Simulation summary

* monoclinic Ba₈SrMg₂ (space group C2/m): r2SCAN meta-GGA magnetisation 0.021 T, spin polarisation at Fermi level 21 %
* tetragonal La₂ZnIn₈ (space group P4/mmm): r2SCAN meta-GGA unscreened plasma energy of free electrons 5.02 eV, least unscreened plasma energy over polarisations 4.48 eV, lowest plasmon 11.73 eV, plasmonic quality −ε1/ε2 at 633 nm 0.85, sunlight absorbed by an opaque piece 26 %, daylight through a 10 nm film 22 %
* trigonal NbWIrO₉ (space group P3m1): r2SCAN-L density of states within about 0.4 eV of the Fermi level 0.371 states/eV per atom
* monoclinic Ba₅Sr₇ (space group C2/m): r2SCAN meta-GGA volume 59.3 Å³ per atom
* tetragonal Al₄C₂SSe (space group I4̄), +5.4% shear deformation between [100] and [001]: DFT (PBEsol) (remark: without LO-TO splitting) highest zone-center phonon 759 cm⁻¹
* monoclinic K₅AuCl₄ (space group C2/m): r2SCAN meta-GGA hole mass (harmonic mean over directions) 2.146 m_e
* tetragonal Zn₂SnTe₄ (space group P4̄2m): r2SCAN+D3(BJ)-ATM volume 31.6 Å³ per atom
* tetragonal BaAu₂GaAl (space group I4̄m2): r2SCAN meta-GGA absorption of a small sphere in water (400 to 700 nm) 19 μm²/μm³, absorption of a small sphere in water (700 to 1350 nm) 5.1 μm²/μm³
* Lu2Au2Sn (space group P42/mnm): SevenNet-0 (machine-learned potential) formation energy -0.83 eV per atom
* tetragonal Ba₂SrPd₄Bi₃ (space group P4̄m2): r2SCAN+rVV10 colour CIELAB (L*) 69, colour CIELAB (a*) 5, colour CIELAB (b*) -4, colour CIELAB (C*) 7
* CaCu5-type ThFe₅: r2SCAN meta-GGA mean Bader basin volume (Th) 21.6 Å³, mean Bader basin volume (Fe) 14.0 Å³
* Mn2OSe (space group P3m1), at 1 GPa: r2SCAN meta-GGA magnetic moment 2.49 μB per atom